Simulation summary

Formula & Space group & Functional & Unit cell volume (Z = 2) [Å³] \\
\hline
Pd2Te & No. 194 & HISS & 115.1 \\